compound, space group, theory, HSE06 birefringence, HSE06 refractive index
Ti4Sn5O18, P321, "HSE06, on the structure from r²SCAN, of the electrons alone, at long wavelengths", 0.044, 2.195